CaNaPO$_4$ (Pnma) by r²SCAN -> unit cell volume 368.5 Å³, number of atoms in the cell 28, volume per atom 13.16 Å³
ScHfTe4 (P2/m) by rVV10 -> cell volume (6 atoms) 187.1 Å³
Bi$_2$O$_6$S (C2/c) by HSE06 -> unit cell volume (36 atoms) 478.1 Å³
RbHS (I4mm) by LDA -> conventional cell volume 153.5 Å³, number of atoms in the cell 6
ZnBaOS (P6$_3$mc) by SCAN+rVV10 -> unit-cell volume 168.9 Å³, number of atoms in the cell 8
CdPdInBa (R3m) by r²SCAN+SOC -> conventional cell volume (hexagonal axes) 345.1 Å³, number of formula units Z 3, volume per atom 28.76 Å³
Ge$_2$Sn$_3$ (R3m) by r²SCAN -> unit cell volume (hexagonal axes) 904.2 Å³, number of formula units Z 6
ZrTiAs2Se2 (Imm2) by PET-OMAD-S (machine-learned potential) -> unit-cell volume (12 atoms) 225.2 Å³
Ta4WC4 (I4/m) by PBEsol -> unit cell volume (Z = 2) 210.7 Å³
Al$_2$GaIn$_3$As$_6$ (Cm) by vdW-DF-cx -> volume of the unit cell (Z = 2) 614.6 Å³
CaTcO3 (Pnma) by r²SCAN -> cell volume 231.6 Å³, number of atoms in the cell 20
Ag$_2$SbAlSe$_4$ (Ama2) by PBEsol -> volume of the unit cell (32 atoms) 857.0 Å³
Ga$_6$PN$_5$ (P31m) by PBEsol -> unit cell volume 151.0 Å³, number of atoms in the cell 12, volume per atom 12.58 Å³
Cu6ZnGe (P-6m2) by r²SCAN+SOC -> cell volume (8 atoms) 96.79 Å³, volume per atom 12.10 Å³
orthorhombic I (Cmce) by r²SCAN+D4 -> cell volume (8 atoms) 337.5 Å³
ZnCo$_3$ (P4/mmm) by HSE06 -> unit cell volume (Z = 1) 48.20 Å³
Ga$_2$AlBSb$_3$As (Pm) by r²SCAN -> unit cell volume 196.2 Å³, number of atoms in the cell 8, volume per atom 24.52 Å³
KSi$_2$P$_3$ (C2/c) by r²SCAN+rVV10 -> volume of the conventional unit cell (96 atoms) 2142 Å³
Ru$_2$CoLa$_6$ (P2$_1$/c) by r²SCAN -> cell volume V (18 atoms) 528.8 Å³
Cu$_{12}$PtCo (R$\bar{3}$) by r²SCAN (remark: not the ground state) -> cell volume V (hexagonal axes, Z = 3) 495.6 Å³
TcAgO$_3$ (F$\bar{4}$3m) by r²SCAN -> volume of the unit cell (Z = 16) 1050 Å³
Cu$_4$Te$_5$Se (Pmmn) by r²SCAN -> unit-cell volume 480.0 Å³, number of formula units Z 2
SrAlGeH (P3m1) by PBEsol -> volume of the conventional unit cell (Z = 1) 75.54 Å³
Al4P3As (Amm2) by PET-MAD-S 1.6 (machine-learned potential) -> unit cell volume (16 atoms) 337.6 Å³